DFT results

## SnIn₃Au₄ (Pmm2, No. 25)
DFT-r2SCAN results
ρλ product along the least favorable axis: 17.0 ×10⁻¹⁶ Ω m²

## Au₂Pt₄Pd₃ (P3m1, No. 156)
DFT-r2SCAN results
ρλ product along the least favorable axis: 15.3 ×10⁻¹⁶ Ω m²
charge-current spin polarization Pj: 6 %

## Pt₃RhNb (Cmcm, No. 63)
DFT-r2SCAN results
ρλ product along the least favorable axis: 18.0 ×10⁻¹⁶ Ω m²

## Pt₄Ni₂Mo₃ (C2/m, No. 12)
DFT-r2SCAN results
ρλ product along the least favorable axis: 15.3 ×10⁻¹⁶ Ω m²

## SnCu₂Ba₂ (C2/c, No. 15)
DFT-r2SCAN results
ρλ product along the least favorable axis: 411 ×10⁻¹⁶ Ω m²

## Cu6Au3Zn (P21/m)
DFT-r2SCAN results
ρλ product along the least favorable axis: 11.2 ×10⁻¹⁶ Ω m²

## NiSc₂Si (Amm2, No. 38)
DFT-r2SCAN results
ρλ product along the least favorable axis: 79.4 ×10⁻¹⁶ Ω m²

## Au₄Sr₂Ba₃ (C2/m, No. 12)
DFT-r2SCAN results
ρλ product along the least favorable axis: 34.6 ×10⁻¹⁶ Ω m²

## Sr6RhSb2 (P-62m)
r2SCAN+rVV10 results
ρλ product along the least favorable axis: 190 ×10⁻¹⁶ Ω m²

## La6Bi2Te3S (C2/m)
r2SCAN+rVV10 results
ρλ product along the least favorable axis: 74.7 ×10⁻¹⁶ Ω m²

## Mn₂CrC (P2₁/m, No. 11)
DFT-r2SCAN results
ρλ product along the least favorable axis: 53.6 ×10⁻¹⁶ Ω m²

## Sn₄In₂Sr₃ (C2/m, No. 12)
DFT-r2SCAN results
ρλ product along the least favorable axis: 292 ×10⁻¹⁶ Ω m²

## La3Ni8Cu (R3m)
DFT-r2SCAN results
ρλ product along the least favorable axis: 37.2 ×10⁻¹⁶ Ω m²

## RhTi₂Si₂ (P4/mbm, No. 127)
DFT-r2SCAN results
ρλ product along the least favorable axis: 58.8 ×10⁻¹⁶ Ω m²

## La6IrPt3 (P21/c)
DFT-r2SCAN results
ρλ product along the least favorable axis: 39.2 ×10⁻¹⁶ Ω m²

## CuNbTi (P4/nmm, No. 129)
DFT-r2SCAN results
ρλ product along the least favorable axis: 16.6 ×10⁻¹⁶ Ω m²